{"formula": "Rb4Bi3UTe8", "sg": "R-3m", "xc": "r²SCAN+rVV10", "magnetic moment [μB per atom]": 0.0}
{"formula": "Ni21Sn2P4.333B1.667", "sg": "Fm-3m", "case": "random mixed crystal", "xc": "r²SCAN", "mixing energy [meV/atom]": 7.8, "interaction parameter [eV per shared site]": 0.188, "net spin moment [μB/atom]": 0.03, "density [g/cm³]": 8.40, "volume above Vegard's law [%]": 0.1}